{"compound": "KZnSb", "space_group": "P-6m2", "method": "HSE", "enthalpy of formation [eV per atom]": -0.5}
{"compound": "YbRh2Ge2", "space_group": "I4/mmm", "method": "r²SCAN", "ρ [g cm⁻³]": 9.95, "energy above the convex hull of competing phases [meV/atom]": -86, "cohesive energy (E_coh) [eV per atom]": 5.04, "total density of states (TDOS) at E_F [per eV per atom]": 0.49}
{"compound": "CaBr2", "space_group": "C2/c", "method": "r²SCAN+rVV10", "enthalpy of formation [eV per atom]": -2.3, "experiment": "CaBr2 (Pnnm): formation enthalpy -161.3 kcal/mol"}
{"compound": "MgP4", "space_group": "P21/c", "method": "HSEsol", "theoretical minimum direct band gap [eV]": 1.20, "ρ [g cm⁻³]": 2.56, "energy above the convex hull of competing phases [meV/atom]": -106, "experiment": "density 2.56 g/cm³ (CdP4 type, powder, directly measured density)"}
{"compound": "Ho2MgNi2", "space_group": "P4/mbm", "method": "r²SCAN", "enthalpy of formation [eV per atom]": -0.4}
{"compound": "AuInSe2", "space_group": "Ibam", "method": "HSE", "theoretical band gap [eV]": 2.1}
{"compound": "ordered In0.5Ga0.5As", "space_group": "P3m1", "method": "PET-OMAD-S (machine-learned potential)", "Hill-averaged shear modulus G_H [GPa]": 29.13, "E_VRH [GPa]": 74.89, "elastic constant C11 [GPa]": 98.16, "elastic constant C12 [GPa]": 42.73, "elastic constant C13 [GPa]": 30.66, "elastic constant C33 [GPa]": 119.2}
{"compound": "GdRu6As4", "space_group": "P-6m2", "method": "r²SCAN", "max. atomic moment [μ_B]": 7.03, "spontaneous magnetization [T]": 0.48, "absolute value of the spin polarization at E_F [%]": 1, "energy gain of the FM state over the most stable alternative spin configuration [meV per magnetic atom]": 0.0}
{"compound": "Lu2C", "space_group": "R-3m", "method": "r²SCAN", "enthalpy of formation [eV per atom]": -0.5}
{"compound": "LiAgF4", "space_group": "C2/m", "method": "r²SCAN", "ρ [g cm⁻³]": 4.34, "cohesive energy (E_coh) [eV per atom]": 3.18}
{"compound": "MnI2", "space_group": "Ibam", "method": "r²SCAN+U+rVV10", "max. atomic moment [μ_B]": 4.49, "spontaneous magnetization [T]": 0.00, "energy gain of the FM state over the most stable alternative spin configuration [meV per magnetic atom]": -69.3, "experiment": "MnI2 (CdI2 type, P-3m1): ordered moment 4.6 μB (for Mn, helimagnetic phase)"}
{"compound": "Al2BAs3", "space_group": "P3m1", "system": "+1.2% shear strain between [1-100] and [0001]", "method": "GW (G0W0@PBE)", "theoretical lowest direct band-gap energy E_dir [eV]": 1.038}
{"compound": "CdVO3", "space_group": "Pnma", "method": "GGA-PBE", "theoretical band gap [eV]": 0.3}
{"compound": "LiMnFeO3", "space_group": "Cc", "method": "r²SCAN+U", "magnetization M [μ_B/atom]": 0.0}
{"compound": "alpha-CrF4", "method": "r²SCAN+rVV10", "magnetization M [μ_B/atom]": 0.0}
{"compound": "ThPd2Al3", "space_group": "P6/mmm", "method": "r²SCAN", "ρ [g cm⁻³]": 8.03, "energy above the convex hull of competing phases [meV/atom]": -71, "cohesive energy (E_coh) [eV per atom]": 5.05, "total density of states (TDOS) at E_F [per eV per atom]": 0.32}
{"compound": "TlSbS2", "space_group": "C2/c", "method": "r²SCAN, of the electrons alone, at long wavelengths", "birefringence Δn": 0.655, "refraction index": 3.030}
{"compound": "K2NiO3", "space_group": "Cmcm", "method": "r²SCAN", "ρ [g cm⁻³]": 2.91, "energy above the convex hull of competing phases [meV/atom]": 65, "cohesive energy (E_coh) [eV per atom]": 3.71}
{"compound": "CsBa2Ta3O10", "space_group": "P4/mmm", "method": "r²SCAN", "ρ [g cm⁻³]": 7.38, "energy above the convex hull of competing phases [meV/atom]": -7, "cohesive energy (E_coh) [eV per atom]": 6.74}
{"compound": "RbZnSb3O6", "space_group": "P3", "method": "r²SCAN", "ρ [g cm⁻³]": 4.45, "energy above the convex hull of competing phases [meV/atom]": 160, "cohesive energy (E_coh) [eV per atom]": 3.84}
{"compound": "CaZn2Ga2", "space_group": "I4/mmm", "system": "wavelength: 633, thickness: 10", "method": "GGA-PBEsol", "C*": 3, "integrated solar absorptance A_sol of an optically flat surface [%]": 38, "daylight transmission through a film of thickness 10 nm [%]": 20, "hyperbolic bandwidth [eV]": 0.00}
{"compound": "MgPt", "space_group": "P-6m2", "method": "GGA-PBEsol", "elastic constant C13 [GPa]": 102.0, "elastic constant C33 [GPa]": 249.7, "elastic constant C44 [GPa]": 57.47, "VRH Poisson's ratio": 0.356, "polycrystalline longitudinal sound velocity [km s⁻¹]": 4.080, "aggregate shear-wave velocity V_S [km s⁻¹]": 1.927}
{"compound": "ordered GaTe0.5Se0.5", "space_group": "P-6m2", "system": "Si-on-Ga substitution (Si_Ga) (next to 1 Ga and 3 Te), 1/16 substitution", "method": "PET-OMat-S+D3(BJ) (machine-learned potential)", "energy of substitution [eV]": 0.9}
{"compound": "ordered Cs0.2Rb0.8Au", "space_group": "I4/m", "method": "GGA-PBE", "mean atomic volume [Å³ per atom]": 46}
{"compound": "ordered Cs0.25Rb0.25Li0.5Cl", "space_group": "P4mm", "method": "the Bethe-Salpeter equation (on r²SCAN's bands)", "Bethe-Salpeter binding energy E_b of the first singlet exciton [eV]": 1.037, "energy offset ΔE of the lowest optically bright exciton from the lowest singlet state [meV]": 0.000, "energy of the first non-dark singlet exciton relative to the lowest singlet [meV]": 0.000, "total oscillator strength per unit volume of the lowest-energy bright exciton [per nm³]": 4.91, "polarization-maximized oscillator strength of the lowest bright excitonic transition [per nm³]": 7.4, "exciton singlet–triplet splitting [meV]": 220.5}
{"compound": "SnRuSe", "space_group": "Pmn21", "method": "r²SCAN+rVV10", "ρ [g cm⁻³]": 8.52, "energy above the convex hull of competing phases [meV/atom]": 18, "cohesive energy (E_coh) [eV per atom]": 4.61}
{"compound": "Cs3Mn2F9", "space_group": "Cm", "method": "r²SCAN+U+rVV10", "remark": "the magnetic order is undecided", "max. atomic moment [μ_B]": 3.21, "spontaneous magnetization [T]": 0.36, "energy gain of the FM state over the most stable alternative spin configuration [meV per magnetic atom]": 0.0}
{"compound": "BeB2O4", "space_group": "Pna21", "method": "r²SCAN", "ρ [g cm⁻³]": 3.20, "cohesive energy (E_coh) [eV per atom]": 6.60}
{"compound": "pseudobrookite-type CoTi2O5", "method": "r²SCAN+rVV10", "ρ [g cm⁻³]": 4.32, "energy above the convex hull of competing phases [meV/atom]": 9, "cohesive energy (E_coh) [eV per atom]": 6.47}
{"compound": "Hf3P", "space_group": "I-4", "method": "r²SCAN", "magnetization M [μ_B/atom]": 0.0}
{"compound": "Ca2PdCu2Zn4", "space_group": "C2/m", "method": "PET-OMat, quasi-harmonic to first order (on a structure that the potential relaxed and DFT didn't)", "average linear thermal expansion coefficient at 300 K (machine-learning potential) [×10⁻⁶ K⁻¹]": 21.0, "Grüneisen γ (300 K, ML potential)": 1.79}
{"compound": "Li2HfN2", "space_group": "P-3m1", "method": "optB86b-vdW", "ρ [g cm⁻³]": 7.39, "energy above the convex hull of competing phases [meV/atom]": -165}